Compound  Symmetry  Theory  Result
GeIrF6  P3  SevenNet-0 (machine-learned potential)  volume of the conventional unit cell 325.0 Å³; number of atoms in the cell 24
BaTl$_{4}$Se$_{7}$  P4/mbm, #127  r²SCAN+rVV10  unit cell volume (24 atoms) 662.4 Å³
Cd$_{2}$TeSe  P-4m2, #115  BLYP  cell volume V 136.5 Å³; number of formula units Z 1
BeZn2Se2Te  P3m1  PBEsol  unit cell volume (Z = 1) 133.7 Å³